DFT results

YCoGa2 [Cmmm] by r²SCAN -> ΔE_hull 35 meV atom⁻¹, energy of cohesion 4.18 eV atom⁻¹, DOS at the Fermi level 0.48 per eV per atom, unrenormalised electronic heat capacity coefficient 4.48 mJ/(mol K²), volumetric mass density 6.65 g/cm^3
NiPtF6 [R-3] by harmonic phonons (r2SCAN, with PBEsol+U's Born charges) -> upper-to-lower edge frequency ratio of the lowest phonon band gap (r2SCAN, 1 if no gap) 1.4, zero-point energy (r2SCAN) 58.2 meV atom⁻¹, r2SCAN vibrational entropy at 298 K 176.0 J/(mol K), Cv (r2SCAN, harmonic, T = 298 K) 160.8 J/(mol K)